Formula; Space group; Case; Method; Volume [Å³/atom]
CuAu-ordered AlGaAs2; P-4m2; +2.4% biaxial strain in the (110) plane; rev-vdW-DF2; 23.9
Na3KCl4; Pm-3m; -; DFT-PBEsol; 24.5